{"compound": "Ag2HgSnTeS3", "space_group": "P1, triclinic", "system": "temperature: 600, bands: hse06, carriers: holes, doping: 19", "method": "strained cells' levels (r2SCAN, without spin-orbit coupling)", "hole deformation potential [eV]": 2.6}
{"compound": "CdAlSbSe", "space_group": "Pmn21, orthorhombic", "system": "temperature: 600, bands: hse06, carriers: holes, doping: 19", "method": "strained cells' levels (r2SCAN, without spin-orbit coupling)", "hole deformation potential [eV]": 3.0}
{"compound": "CuZn2GaTe4", "space_group": "I-42m", "method": "strained cells' levels (r2SCAN, without spin-orbit coupling)", "hole deformation potential [eV]": 1.9}
{"compound": "Cu2InAlS4", "space_group": "I-4", "method": "strained cells' levels (r2SCAN, without spin-orbit coupling)", "hole deformation potential [eV]": 0.9}
{"compound": "AgCuZnSiTe4", "space_group": "I-4, tetragonal", "system": "temperature: 900, bands: hse06, carriers: holes, doping: 19", "method": "strained cells' levels (r2SCAN, without spin-orbit coupling)", "hole deformation potential [eV]": 2.4}